Simulation summary

We ran r2SCAN+rVV10 on a cubic Tl2PtCl6(111)/cubic Rb2TeCl6(111) stack and found that its work of separation (WoS) is 0.34 J/m², its shortest interatomic distance across the interface is 3.47 Å and its interface dipole barrier is 0.34 eV.
When orthorhombic Sn2Ni5Sr (space group Immm) is calculated with r2SCAN, the CIELAB lightness L* is 78, the colour parameter a* is 3, the CIELAB b* (+ yellow, − blue) is 7 and the chroma C* is 7.
We ran HSE06 on triclinic C14H18Cl2N6O6Pd (space group P-1) and found that its calculated energy gap is 3.33 eV.
We ran r2SCAN shifted to the HSE06 gap on Rb2Pu(BO3)2 (space group R-3m) and found that its long-wavelength refractive index is 1.75, its high-frequency dielectric constant is 3.05, its index of refraction at 589 nm is 1.78, its birefringence Δn at long wavelengths is 0.127, its Δn(589 nm) is 0.149 and its Abbe number (νd) is 28.
When tetragonal NiCuTeO6 (space group P42nm) is calculated with r2SCAN+U, the modulus of rigidity (G) is 85.2 GPa, the modulus of elasticity in tension is 222 GPa, the Poisson's ratio σ is 0.30, the ρ_calc is 6.27 g/cm^3, the bulk modulus −V(∂P/∂V) is 186 GPa and the universal anisotropy index A^U is 1.8.
We ran rVV10 on a sheet of monoclinic SnHf3S8 (space group P2/m) (2 layers) and found that its cleavage energy is 0.39 J/m².
We ran r2SCAN on Cr2MoFe6Si3 (space group Immm) and found that its electronic density of states near the Fermi level (within about 0.4 eV) is 0.591 states/eV per atom, its near-EF spin polarization is 73.55 % and its maximum spin magnetic moment on a single atom is 2.071 μB.
When monoclinic InNi2Ho4Ge4 (space group C2/m) is calculated with r2SCAN (remark: metallic, and in good metals electrons carry most of the heat), the bulk/shear modulus ratio is 1.57, the longitudinal elastic wave velocity (vl) is 4.46 km/s, the transverse speed of sound is 2.62 km/s, the average elastic wave velocity vm is 2.90 km/s, the T_Debye is 321 K and the lower limit of lattice thermal conductivity is 0.75 W/mK.